Simulation summary

compound	space group	functional	refractive index at 589 nm (nearly perpendicular to the ab plane)	refractive index at 589 nm (along b)	refractive index at 589 nm (at 7° from a)
Ag1 H1 O6 P2	C2/c	r2SCAN+rVV10 shifted to the HSE06 gap	1.69	1.69	1.74